crystal, symmetry, functional, net magnetic moment [μB/formula unit]
Ba2N, P-3m1, r²SCAN+rVV10, 0.00